Calculated properties

With MS0, we obtain for NpCl3 [P63/m] a volume of the conventional unit cell (8 atoms) of 200.6 Å³ and a volume per atom of 25.08 Å³.
Calculations on Be4TeSe3 [P3m1] with r2SCAN+rVV10 yield a unit cell volume of 294.2 Å³ and a number of formula units Z of 2.
Calculations on Li2RaBaH6 [P63/mmc] with r2SCAN yield a volume of the unit cell (Z = 2) of 268.0 Å³.
With HSE06+D3, we obtain for KSbS2 [C2/c] a unit cell volume of 430.6 Å³ and a number of formula units Z of 4.
Calculations on AlInN2 [P-4m2] with PBEsol+D3 yield a unit-cell volume of 51.07 Å³, a number of formula units Z of 1 and a volume per atom of 12.77 Å³.
Calculations on Ti2OsPt [I4/mmm] with PBE yield a cell volume (8 atoms) of 122.7 Å³.
Calculations on CaSrPt2O6 [P-6m2] with r2SCAN yield a unit cell volume (10 atoms) of 136.9 Å³.
With r2SCAN+rVV10, we obtain for YAl2SbS6 [Pm] a conventional cell volume (10 atoms) of 244.5 Å³.
Calculations on NaLiCa2Cl6 [R3] with HSE06 yield a unit cell volume (hexagonal axes) of 755.8 Å³, a number of formula units Z of 3 and a volume per atom of 25.19 Å³.
Calculations on IrCoSi [P4/nmm] with r2SCAN yield a unit cell volume (Z = 2) of 73.19 Å³.
Calculations on ZnPbSi4N2 [P-6m2] with optB88-vdW yield a cell volume V of 135.4 Å³, a number of formula units Z of 1 and a volume per atom of 16.92 Å³.
Calculations on Cu3IO4 [Fm-3m] with r2SCAN yield a cell volume V (64 atoms) of 801.3 Å³.